DFT results

Task: estimate the r2SCAN with HSE06 band edges result for P_N in ZnCN₂ (space group #122) (remark: further charges may be stable).
Answer: (+/0) CTL above the VBM 1.02 eV and (+/0) CTL below the CBM 3.88 eV

Task: estimate the r2SCAN with HSE06 band edges result for S on Ga's site in AgGaS2 (space group Pna21).
Answer: (+/0) CTL above the VBM 0.67 eV, (+/0) CTL below the CBM 1.71 eV, (0/-) CTL above the VBM 1.08 eV, (0/-) CTL below the CBM 1.30 eV, (-/2-) CTL above the VBM 2.20 eV and (-/2-) CTL below the CBM 0.18 eV

Task: estimate the r2SCAN with HSE06 band edges result for Cl on O's site in HfAs2O7 (space group P21/c) (site 4e at 0.4 0.22 0.91).
Answer: (+/-) CTL above the VBM 3.27 eV and (+/-) CTL below the CBM 2.97 eV

Q: What does HSE give for N_Se in GaPSeS₃ (space group #1) (remark: further charges may be stable)?
A: The (+/0) CTL above the VBM is 0.12 eV, the (+/0) CTL below the CBM is 3.01 eV, the (0/-) CTL above the VBM is 0.62 eV and the (0/-) CTL below the CBM is 2.52 eV.

Task: estimate the HSE result for Hᵢ in hexagonal InGaO₃ (space group #194).
Answer: (+/0) CTL above the VBM 3.25 eV and (+/0) CTL below the CBM 0.02 eV

Q: What does HSE give for C_O in α-Sr₃(PO₄)₂ (space group #166) (site 6c at 0 0 0.33) (remark: further charges may be stable)?
A: The (-/2-) CTL above the VBM is 4.69 eV and the (-/2-) CTL below the CBM is 2.75 eV.

Task: estimate the r²SCAN result for Ce_Zr in a-ZrO (atomic ratio Zr:O = 33.3:66.7) (mean over sites) (remark: the same calculation in HSE06 failed its lab check; a learned potential made the glass).
Answer: (+/0) CTL above the VBM 0.14 eV and (0/-) CTL above the VBM 2.68 eV

Task: estimate the r2SCAN with HSE06 band edges result for Taᵢ in Mg₂TaN₃ (space group #12) (remark: further charges may be stable).
Answer: (5+/4+) CTL above the VBM 2.08 eV, (5+/4+) CTL below the CBM 0.06 eV, (4+/3+) CTL above the VBM 2.10 eV, (4+/3+) CTL below the CBM 0.04 eV, (3+/2+) CTL above the VBM 2.11 eV and (3+/2+) CTL below the CBM 0.02 eV

Task: estimate the r²SCAN result for the C_Si–N_O center in low quartz (SiO₂) (remark: the host may rearrange around C_Si–N_O(+1)).
Answer: (+/0) CTL above the VBM 1.14 eV

Q: What does DD-RSH-CAM give for Cuᵢ in open-framework Si (Si24)?
A: The (+/0) CTL above the VBM is 0.97 eV and the (+/0) CTL below the CBM is 0.03 eV.
Experiment gives Si (Fd-3m) a defect level below the conduction band of 0.15 eV (for Cu, donor, interstitial Cu).

Q: What does r2SCAN with HSE06 band edges give for Zrᵢ in Ba₄Zr₃O₁₀ (space group #139)?
A: The (4+/3+) CTL above the VBM is 4.14 eV and the (4+/3+) CTL below the CBM is 0.54 eV.

Task: estimate the r2SCAN+rVV10 with HSE06 band edges result for Ga_Sn in SnS₂ (space group #166) (site 6c at 0 0 0.44).
Answer: (0/-) CTL above the VBM 0.69 eV and (0/-) CTL below the CBM 1.57 eV